Calculated properties

## La3Au4Sn2 [C2/m]
DFT (PBEsol) results
unit-cell volume: 440.2 Å³
number of formula units Z: 2

## Sr₃LaRuZnO₈ [Amm2, orthorhombic]
SevenNet-0 (machine-learned potential) results
unit-cell volume (28 atoms): 399.6 Å³